formula  space group  functional  remark  effective mass of electrons [mₑ]
cubic Pb4P6N12S  I-43m  r2SCAN  -  0.50
triclinic Pr2MoB2O9  P-1  r2SCAN  -  22.00
monoclinic Ag2CdSiSeTe3  Cm  PBEsol  doubtful: the gap is so narrow that the bands may be inverted  0.06
triclinic C4H12N2O13Sr2  P-1  r2SCAN+rVV10  -  33.00
triclinic Na2YLiI5Br  P1  PBEsol  -  1.66
rhombohedral AcBr2F  R3m  r2SCAN+rVV10  -  0.78
monoclinic K2Cd(N3)4  C2/m  r2SCAN  -  4.70
monoclinic Li4VO4F  Cc  r2SCAN  -  13.00
Ba2CaSe3  P-3m1  r2SCAN  -  0.42
rhombohedral FrOsF6  R-3  r2SCAN+rVV10  doubtful  5.65
monoclinic BaCaGeO4  P2_1/m  r2SCAN  -  0.48
monoclinic Cu2Mn3O8  C2/m  r2SCAN+U  -  4.00